At the r²SCAN with HSE06 band edges level, Ti incorporated on the Al sublattice (TiAl) in rocksalt AlN (in the growth that favours it most) shows a defect formation energy ΔH$_{D}$,q (q = +1, E$_{F}$ = E$_{V}$) of -1.05 eV, a defect formation energy ΔH$_{D}$,q (q = 0, E$_{F}$ = E$_{V}$) of 1.81 eV, a defect formation energy ΔH$_{D}$,q (q = -1, E$_{F}$ = E$_{V}$) of 5.87 eV, a defect formation energy ΔH$_{D}$,q (q = -2, E$_{F}$ = E$_{V}$) of 11.03 eV and a defect formation energy ΔH$_{D}$,q (q = -3, E$_{F}$ = E$_{V}$) of 17.81 eV.
According to r²SCAN+rVV10 with HSE06 band edges, Zn on In's site in MgIn2SnAs4 (space group I-42m) (in the growth that favours it most) has a defect formation energy ΔH$_{D}$,q (q = 0, E$_{F}$ = E$_{V}$) of 1.07 eV and a defect formation energy ΔH$_{D}$,q (q = -1, E$_{F}$ = E$_{V}$) of 1.10 eV.
According to r²SCAN with HSE06 band edges, a S-on-Al antisite defect (SAl) in monoclinic Ag$_{2}$Al$_{2}$TeS$_{3}$ (space group No. 5) (in the growth that favours it most) has a defect formation energy ΔH$_{D}$,q (q = +2, E$_{F}$ = E$_{V}$) of 2.66 eV, a defect formation energy ΔH$_{D}$,q (q = 0, E$_{F}$ = E$_{V}$) of 3.80 eV, a defect formation energy ΔH$_{D}$,q (q = -1, E$_{F}$ = E$_{V}$) of 4.84 eV, a defect formation energy ΔH$_{D}$,q (q = -2, E$_{F}$ = E$_{V}$) of 7.02 eV and a defect formation energy ΔH$_{D}$,q (q = -3, E$_{F}$ = E$_{V}$) of 9.09 eV.
According to r²SCAN with HSE06 band edges, As incorporated on the S sublattice (AsS) in ullmannite-type BiIrS (in the growth that favours it most) has a defect formation energy ΔH$_{D}$,q (q = 0, E$_{F}$ = E$_{V}$) of 1.46 eV and a defect formation energy ΔH$_{D}$,q (q = -1, E$_{F}$ = E$_{V}$) of 1.49 eV.
At the r²SCAN with HSE06 band edges level, interstitial O in PbTi2O6 (space group C2/m) (in equilibrium with the phases into which the crystal would decompose) shows a defect formation energy ΔH$_{D}$,q (q = +4, E$_{F}$ = E$_{V}$) of -2.89 eV, a defect formation energy ΔH$_{D}$,q (q = +3, E$_{F}$ = E$_{V}$) of -2.49 eV, a defect formation energy ΔH$_{D}$,q (q = +2, E$_{F}$ = E$_{V}$) of -1.32 eV, a defect formation energy ΔH$_{D}$,q (q = +1, E$_{F}$ = E$_{V}$) of -0.08 eV, a defect formation energy ΔH$_{D}$,q (q = 0, E$_{F}$ = E$_{V}$) of 1.76 eV and a defect formation energy ΔH$_{D}$,q (q = -1, E$_{F}$ = E$_{V}$) of 4.21 eV.
At the r²SCAN+rVV10 with HSE06 band edges level, C incorporated on the P sublattice (CP) in rhombohedral Na$_{4}$HgP$_{2}$ (space group No. 166) (in the growth that favours it most) shows a defect formation energy ΔH$_{D}$,q (q = +1, E$_{F}$ = E$_{V}$) of 3.57 eV, a defect formation energy ΔH$_{D}$,q (q = 0, E$_{F}$ = E$_{V}$) of 3.86 eV and a defect formation energy ΔH$_{D}$,q (q = -1, E$_{F}$ = E$_{V}$) of 5.00 eV.
According to r²SCAN+rVV10 with HSE06 band edges, a Cd-on-S antisite defect (CdS) in rhombohedral MgCd$_{4}$S$_{5}$ (space group No. 160) (site 3a at 0 0 0.15, in the growth that favours it most) has a defect formation energy ΔH$_{D}$,q (q = +2, E$_{F}$ = E$_{V}$) of -0.76 eV.
According to r²SCAN with HSE06 band edges, N incorporated on the S sublattice (NS) in orthorhombic LaInS$_{3}$ (space group No. 62) (site 4c at 0.48 0.25 0.12, in the growth that favours it most) has a defect formation energy ΔH$_{D}$,q (q = +1, E$_{F}$ = E$_{V}$) of 1.83 eV and a defect formation energy ΔH$_{D}$,q (q = -1, E$_{F}$ = E$_{V}$) of 3.47 eV.